Calculated properties

r2SCAN meta-GGA gives copper cobalt sulfide (CuCo2S4) (Fd-3m) a hull distance of 0.0 meV per atom, a crystal binding energy relative to isolated atoms of 4.11 eV per atom, a density of states at the Fermi level of 0.58 per eV per atom, a bare Sommerfeld coefficient of 9.52 mJ/(mol K²) and a mass density of 4.91 g/cc. When it is measured, the density is 4.83 g/cm³ (carrollite).